Simulation summary

At the r²SCAN + spin-orbit coupling level, holes in silver magnesium indium fluoride (AgMgInF6) [P4_2nm] (remark: The holes are so heavy that they may hop rather than move in bands, which the calculation assumes) shows a peak τ-scaled power factor σS²/τ at 300 K of 25 ×10¹⁰ W/(m K² s), a peak τ-scaled power factor σS²/τ at 600 K of 24 ×10¹⁰ W/(m K² s) and a peak τ-scaled power factor σS²/τ at 900 K of 20 ×10¹⁰ W/(m K² s).
At the r²SCAN + spin-orbit coupling level, holes in fergusonite yttrium niobate [C2/c] shows a peak τ-scaled power factor σS²/τ at 300 K of 9.9 ×10¹⁰ W/(m K² s), a peak τ-scaled power factor σS²/τ at 600 K of 24 ×10¹⁰ W/(m K² s) and a peak τ-scaled power factor σS²/τ at 900 K of 31 ×10¹⁰ W/(m K² s).
According to HSE06 + spin-orbit coupling, holes in thallium silver sulfide (TlAgS) [Pnma] has a peak τ-scaled power factor σS²/τ at 300 K of 6.6 ×10¹⁰ W/(m K² s), a peak τ-scaled power factor σS²/τ at 600 K of 26 ×10¹⁰ W/(m K² s) and a peak τ-scaled power factor σS²/τ at 900 K of 51 ×10¹⁰ W/(m K² s).
At the r²SCAN + spin-orbit coupling level, electrons as charge carriers in orthorhombic palladium disulfide (remark: The undoped crystal's own electrons and holes change the coefficient by 10 μV/K or more up to 10¹⁹ per cm³ at 300 K, up to 10²⁰ at 600 K and up to 10²⁰ at 900 K, and the second set's often at heavier doping and lower temperature too. Those values hang on the gap, and on giving electrons and holes the same relaxation time. r2SCAN usually makes a gap too narrow. HSE06 gives these bands a gap of 0.86 eV) shows a peak τ-scaled power factor σS²/τ at 300 K of 16 ×10¹⁰ W/(m K² s), a peak τ-scaled power factor σS²/τ at 600 K of 43 ×10¹⁰ W/(m K² s) and a peak τ-scaled power factor σS²/τ at 900 K of 59 ×10¹⁰ W/(m K² s).
At the HSE06 + spin-orbit coupling level, holes in ordered Mg0.8Zn0.2Se [R3m] shows a peak thermoelectric power factor per relaxation time at 300 K for a thermopower magnitude of 100 μV/K or more of 2.5 ×10¹⁰ W/(m K² s) and a peak thermoelectric power factor per relaxation time at 600 K for a thermopower magnitude of 100 μV/K or more of 8.6 ×10¹⁰ W/(m K² s).
At the HSE06 + spin-orbit coupling level, electrons as charge carriers in BaGa2B2O7 [Cmcm] shows a peak τ-scaled power factor σS²/τ at 300 K of 2.8 ×10¹⁰ W/(m K² s), a peak τ-scaled power factor σS²/τ at 600 K of 7.6 ×10¹⁰ W/(m K² s) and a peak τ-scaled power factor σS²/τ at 900 K of 14 ×10¹⁰ W/(m K² s).
According to HSE06 + spin-orbit coupling, electrons as charge carriers in ordered Ga0.75Al0.25Sb [P-43m] has a peak τ-scaled power factor σS²/τ at 300 K of 12 ×10¹⁰ W/(m K² s), a peak τ-scaled power factor σS²/τ at 600 K of 43 ×10¹⁰ W/(m K² s) and a peak τ-scaled power factor σS²/τ at 900 K of 86 ×10¹⁰ W/(m K² s).
At the HSE06 + spin-orbit coupling level, electrons in Ag2MgTiSe4 [I-4] shows a peak τ-scaled power factor σS²/τ at 300 K of 12 ×10¹⁰ W/(m K² s), a peak τ-scaled power factor σS²/τ at 600 K of 26 ×10¹⁰ W/(m K² s) and a peak τ-scaled power factor σS²/τ at 900 K of 35 ×10¹⁰ W/(m K² s).
According to r²SCAN + spin-orbit coupling, holes in ordered Ba0.75Sr0.25S [Cmmm] has a peak τ-scaled power factor σS²/τ at 300 K of 27 ×10¹⁰ W/(m K² s), a peak τ-scaled power factor σS²/τ at 600 K of 64 ×10¹⁰ W/(m K² s) and a peak τ-scaled power factor σS²/τ at 900 K of 84 ×10¹⁰ W/(m K² s).
According to r²SCAN + spin-orbit coupling, holes in CdSnAsP [I2_12_12_1] (remark: The undoped crystal's own electrons and holes change the coefficient by 10 μV/K or more up to 10¹⁸ per cm³ at 600 K and up to 10¹⁹ at 900 K, and the second set's often at heavier doping and lower temperature too. Those values, of which some even have their sign reversed, hang on the gap, and on giving electrons and holes the same relaxation time. r2SCAN usually makes a gap too narrow. HSE06 gives these bands a gap of 0.75 eV) has a peak thermoelectric power factor per relaxation time at 300 K for a thermopower magnitude of 100 μV/K or more of 8.0 ×10¹⁰ W/(m K² s) and a peak thermoelectric power factor per relaxation time at 600 K for a thermopower magnitude of 100 μV/K or more of 34 ×10¹⁰ W/(m K² s).
According to r²SCAN + spin-orbit coupling, electrons as charge carriers in defect chalcopyrite zinc thiogallate has a peak thermoelectric power factor per relaxation time at 300 K for a thermopower magnitude of 100 μV/K or more of 2.0 ×10¹⁰ W/(m K² s), a peak thermoelectric power factor per relaxation time at 600 K for a thermopower magnitude of 100 μV/K or more of 5.5 ×10¹⁰ W/(m K² s) and a peak thermoelectric power factor per relaxation time at 900 K for a thermopower magnitude of 100 μV/K or more of 25 ×10¹⁰ W/(m K² s).
At the hybrid DFT (HSE06) level, electrons as charge carriers in neodymium dioxymonocyanamide [P-3m1] shows a peak thermoelectric power factor per relaxation time at 300 K for a thermopower magnitude of 100 μV/K or more of 13 ×10¹⁰ W/(m K² s).
According to HSE06 + spin-orbit coupling, holes in potassium bismuth sulfide [R-3m] has a peak τ-scaled power factor σS²/τ at 300 K of 67 ×10¹⁰ W/(m K² s), a peak τ-scaled power factor σS²/τ at 600 K of 89 ×10¹⁰ W/(m K² s) and a peak τ-scaled power factor σS²/τ at 900 K of 92 ×10¹⁰ W/(m K² s).
At the r²SCAN + spin-orbit coupling level, holes in potassium orthonitrate [Pnma] (remark: The holes are so heavy that they may hop rather than move in bands, which the calculation assumes) shows a peak τ-scaled power factor σS²/τ at 300 K of 7.6 ×10¹⁰ W/(m K² s), a peak τ-scaled power factor σS²/τ at 600 K of 6.4 ×10¹⁰ W/(m K² s) and a peak τ-scaled power factor σS²/τ at 900 K of 5.4 ×10¹⁰ W/(m K² s).
According to HSE06 + spin-orbit coupling, holes in anti-K2NiF4-type Ba4As2O has a peak thermoelectric power factor per relaxation time at 300 K for a thermopower magnitude of 100 μV/K or more of 3.4 ×10¹⁰ W/(m K² s).
At the HSE06 + spin-orbit coupling level, holes in BaAsSe2 [C2] shows a peak τ-scaled power factor σS²/τ at 300 K of 28 ×10¹⁰ W/(m K² s), a peak τ-scaled power factor σS²/τ at 600 K of 44 ×10¹⁰ W/(m K² s) and a peak τ-scaled power factor σS²/τ at 900 K of 47 ×10¹⁰ W/(m K² s).
According to r²SCAN + spin-orbit coupling, electrons as charge carriers in strontium selenite [P2_1/m] has a peak τ-scaled power factor σS²/τ at 300 K of 12 ×10¹⁰ W/(m K² s), a peak τ-scaled power factor σS²/τ at 600 K of 25 ×10¹⁰ W/(m K² s) and a peak τ-scaled power factor σS²/τ at 900 K of 36 ×10¹⁰ W/(m K² s).
At the r²SCAN + spin-orbit coupling level, electrons as charge carriers in bismuth phosphide (BiP5) [P2_1/m] (remark: The undoped crystal's own electrons and holes change the coefficient by 10 μV/K or more up to 10²⁰ per cm³ at 300 K, up to 10²⁰ at 600 K and up to 10²¹ at 900 K, and the second set's often at heavier doping and lower temperature too. Those values hang on the overlap, and on giving electrons and holes the same relaxation time. r2SCAN can close a real gap. HSE06 gives these bands no gap) shows a peak τ-scaled power factor σS²/τ at 300 K of 3.9 ×10¹⁰ W/(m K² s), a peak τ-scaled power factor σS²/τ at 600 K of 13 ×10¹⁰ W/(m K² s) and a peak τ-scaled power factor σS²/τ at 900 K of 19 ×10¹⁰ W/(m K² s).
According to r²SCAN + spin-orbit coupling, electrons as charge carriers in monopotassium phosphoramidate [P2_1/c] has a peak τ-scaled power factor σS²/τ at 300 K of 3.1 ×10¹⁰ W/(m K² s), a peak τ-scaled power factor σS²/τ at 600 K of 8.7 ×10¹⁰ W/(m K² s) and a peak τ-scaled power factor σS²/τ at 900 K of 16 ×10¹⁰ W/(m K² s).
According to HSE06 + spin-orbit coupling, holes in CsSnF3 [Pnma] has a peak τ-scaled power factor σS²/τ at 300 K of 10 ×10¹⁰ W/(m K² s), a peak τ-scaled power factor σS²/τ at 600 K of 21 ×10¹⁰ W/(m K² s) and a peak τ-scaled power factor σS²/τ at 900 K of 31 ×10¹⁰ W/(m K² s).
According to r²SCAN + spin-orbit coupling, holes in Mg4P6N12Se [I-43m] (remark: The holes are so heavy that they may hop rather than move in bands, which the calculation assumes) has a peak τ-scaled power factor σS²/τ at 300 K of 17 ×10¹⁰ W/(m K² s), a peak τ-scaled power factor σS²/τ at 600 K of 20 ×10¹⁰ W/(m K² s) and a peak τ-scaled power factor σS²/τ at 900 K of 20 ×10¹⁰ W/(m K² s).
At the r²SCAN + spin-orbit coupling level, holes in SrNiC2 [Amm2] (remark: The undoped crystal's own electrons and holes change the coefficient by 10 μV/K or more up to 10¹⁹ per cm³ at 300 K, up to 10²⁰ at 600 K and up to 10²¹ at 900 K, and the second set's often at heavier doping and lower temperature too. Those values, of which some even have their sign reversed, hang on the gap, and on giving electrons and holes the same relaxation time. r2SCAN usually makes a gap too narrow. HSE06 gives these bands a gap of 0.51 eV) shows a peak thermoelectric power factor per relaxation time at 300 K for a thermopower magnitude of 100 μV/K or more of 7.8 ×10¹⁰ W/(m K² s).
At the HSE06 + spin-orbit coupling level, holes in AgAlSiO4 [I-4] (remark: The holes are so heavy that they may hop rather than move in bands, which the calculation assumes) shows a peak τ-scaled power factor σS²/τ at 300 K of 21 ×10¹⁰ W/(m K² s), a peak τ-scaled power factor σS²/τ at 600 K of 23 ×10¹⁰ W/(m K² s) and a peak τ-scaled power factor σS²/τ at 900 K of 20 ×10¹⁰ W/(m K² s).
At the r²SCAN + spin-orbit coupling level, electrons as charge carriers in aluminum telluride (Al2Te5) [I4/m] shows a peak thermoelectric power factor per relaxation time at 300 K for a thermopower magnitude of 100 μV/K or more of 7.3 ×10¹⁰ W/(m K² s).
According to HSE06 + spin-orbit coupling, holes in scandium indium selenide (ScInSe3) [Cmc2_1] has a peak τ-scaled power factor σS²/τ at 300 K of 4.4 ×10¹⁰ W/(m K² s), a peak τ-scaled power factor σS²/τ at 600 K of 11 ×10¹⁰ W/(m K² s) and a peak τ-scaled power factor σS²/τ at 900 K of 20 ×10¹⁰ W/(m K² s).
According to r²SCAN + spin-orbit coupling, holes in rubidium carbonate [P2_1/c] (remark: The holes are so heavy that they may hop rather than move in bands, which the calculation assumes) has a peak τ-scaled power factor σS²/τ at 300 K of 6.1 ×10¹⁰ W/(m K² s), a peak τ-scaled power factor σS²/τ at 600 K of 5.3 ×10¹⁰ W/(m K² s) and a peak τ-scaled power factor σS²/τ at 900 K of 4.1 ×10¹⁰ W/(m K² s).
At the HSE06 + spin-orbit coupling level, holes in barium hafnium oxide (Ba6HfO8) [Fm-3m] shows a peak τ-scaled power factor σS²/τ at 300 K of 26 ×10¹⁰ W/(m K² s), a peak τ-scaled power factor σS²/τ at 600 K of 44 ×10¹⁰ W/(m K² s) and a peak τ-scaled power factor σS²/τ at 900 K of 50 ×10¹⁰ W/(m K² s).
At the HSE06 + spin-orbit coupling level, electrons as charge carriers in calcium triphosphide [P-1] shows a peak thermoelectric power factor per relaxation time at 600 K for a thermopower magnitude of 100 μV/K or more of 5.1 ×10¹⁰ W/(m K² s) and a peak thermoelectric power factor per relaxation time at 900 K for a thermopower magnitude of 100 μV/K or more of 10 ×10¹⁰ W/(m K² s).
At the HSE06 + spin-orbit coupling level, holes in aluminum monotelluride [P6_3/mmc] shows a peak τ-scaled power factor σS²/τ at 600 K of 11 ×10¹⁰ W/(m K² s).
At the HSE06 + spin-orbit coupling level, holes in potassium cadmium arsenide (K4CdAs2) [R-3m] shows a peak τ-scaled power factor σS²/τ at 300 K of 16 ×10¹⁰ W/(m K² s), a peak τ-scaled power factor σS²/τ at 600 K of 17 ×10¹⁰ W/(m K² s) and a peak τ-scaled power factor σS²/τ at 900 K of 17 ×10¹⁰ W/(m K² s).
According to r²SCAN + spin-orbit coupling, holes in BaYCuTe2S [Cmcm] (remark: The undoped crystal's own electrons and holes change the coefficient by 10 μV/K or more up to 10¹⁹ per cm³ at 900 K, and the second set's often at heavier doping and lower temperature too. Those values hang on the gap, and on giving electrons and holes the same relaxation time. r2SCAN usually makes a gap too narrow. HSE06 gives these bands a gap of 1.06 eV) has a peak thermoelectric power factor per relaxation time at 300 K for a thermopower magnitude of 100 μV/K or more of 4.4 ×10¹⁰ W/(m K² s).
According to r²SCAN + spin-orbit coupling, holes in Ba3Sc2TeO9 [P63mc] has a peak τ-scaled power factor σS²/τ at 300 K of 10 ×10¹⁰ W/(m K² s), a peak τ-scaled power factor σS²/τ at 600 K of 22 ×10¹⁰ W/(m K² s) and a peak τ-scaled power factor σS²/τ at 900 K of 28 ×10¹⁰ W/(m K² s).